First-principles data

Crystal  Symmetry  Theory  Result
Tl₂Se₂Br  I4/mmm  r2SCAN+rVV10  unit cell volume 288.0 Å³; number of atoms in the cell 10
Cd₂PbSeTe₂  Cm  hybrid DFT (HSE06)  unit cell volume 438.5 Å³; number of formula units Z 2
tantalum pentoxide  Cm  MACE-MPA-0 (machine-learned potential)  unit cell volume 554.9 Å³; number of formula units Z 6
Zn₂CdMgTe₂S₂  P2  DFT (LDA)  unit cell volume (8 atoms) 202.0 Å³; volume per atom 25.25 Å³
CsAlC2O6  R-3  DFT (r2SCAN)  unit cell volume (hexagonal axes) 394.1 Å³; number of atoms in the cell 30; volume per atom 13.14 Å³
LuNaAs₂O₆  R3  WC  unit cell volume (hexagonal axes) 392.7 Å³; number of formula units Z 3
TiHf₂Mg₂  I4/mmm  DFT (r2SCAN)  unit cell volume 212.3 Å³; number of formula units Z 2
PbAs₂O₆  P-31m  MACE-MPA-0 (machine-learned potential)  unit cell volume 120.0 Å³; number of atoms in the cell 9; volume per atom 13.33 Å³